DFT results

Al1 Ga1 In2 O6 [R3] by MACE-MPA-0 (machine-learned potential) => unit cell volume (hexagonal axes, 30 atoms) 329.8 Å³
NiPtPb2 [P-3m1] by HSE06 => volume of the conventional unit cell (4 atoms) 80.97 Å³, volume per atom 20.24 Å³
Si [C2/m] by vdW-DF2 => volume of the unit cell (12 atoms) 277.5 Å³
Al1 B3 In2 N6 [P31m] by PBEsol => cell volume V 115.4 Å³, number of atoms in the cell 12, volume per atom 9.619 Å³
Mo1 N2 Sn1 [P-3m1] by r²SCAN+rVV10 => unit cell volume (80 atoms) 1056 Å³, volume per atom 13.20 Å³
MgHfO3 (magnesium hafnate) [R-3] by PBE0 => unit cell volume (hexagonal axes, Z = 6) 344.7 Å³
Ga1 Ni1 Zn1 [P4_2/mmc] by WC => conventional cell volume 88.23 Å³, number of formula units Z 2
Cd1 Mg1 O2 [R3m] by r²SCAN+D3(BJ) => volume of the unit cell (hexagonal axes) 165.5 Å³, number of atoms in the cell 12, volume per atom 13.79 Å³
Cs3AsO4 (cesium arsenate) [Imm2] by r²SCAN => cell volume V (16 atoms) 385.1 Å³
Al1 As1 Ga1 Sb1 [Pmm2] by LAK => unit cell volume 108.6 Å³, number of formula units Z 1, volume per atom 27.16 Å³
Ca1 F4 Sr1 [P4/mmm] by PBEsol => cell volume V 87.47 Å³, number of atoms in the cell 6
NbNi [Pmma] by HSE06 => unit-cell volume 55.73 Å³, number of formula units Z 2